Computed values

Compound	Symmetry	Case	Functional	Isomer shift against CaSnO3 or SnO2 (Sn) [mm/s]	Quadrupole splitting (Sn) [mm/s]	Field gradient Vzz (Sn) [×10²¹ V/m²]	Field gradient's asymmetry (Sn)
monoclinic SrSn2Br6·5H2O	C2/c	119Sn Mössbauer spectrum	r²SCAN+rVV10	3.93	0.62	-7.31	0.37
orthorhombic Mg6SnBi2	Immm	119Sn Mössbauer spectrum	r²SCAN+rVV10	1.82	-0.89	10.3	0.51
RhSnS4	C2/m	119Sn Mössbauer spectrum	r²SCAN+rVV10	1.45	0.55	-5.84	0.94